At the r2SCAN+rVV10 level, S2 Se5 Y5 [No. 12] shows a width of the hyperbolic range of photon energy of 0.49 eV, a chroma C* of 9, a lightness L* of 50, a redness a* of -1, a yellowness b* of -9 and a least plasma energy over polarisations of 1.03 eV.

At the r2SCAN meta-GGA level, Ga9 Ir3 Sr2 [No. 15] shows a width of the hyperbolic range of photon energy of 0.00 eV, a chroma C* of 8, a lightness L* of 72, a redness a* of 2, a yellowness b* of -8 and a least plasma energy over polarisations of 1.79 eV.